Calculated properties

At the PET-OMAD-S (machine-learned potential) level, ordered Na₁.₇₅Li₀.₂₅Se (P4̄3m) shows a transverse wave speed cT in a polycrystalline solid of 2.279 km s⁻¹ and an elastic-constant Debye temperature TD of 258.1 K.
At the PET-OMAD-S (machine-learned potential) level, CuIr₃ (Pm3̄m) shows a transverse wave speed cT in a polycrystalline solid of 2.453 km s⁻¹ and an elastic-constant Debye temperature TD of 343.1 K.